Computed values

HSE06 with independent particles run on cadmoselite (CdSe), wavelength: 248 finished: α_HSE06(248 nm) = 62.44 per μm, electronic contribution to the relative permittivity from HSE06 bands at the independent-particle level = 5.71 [lab value: electronic permittivity 6.2]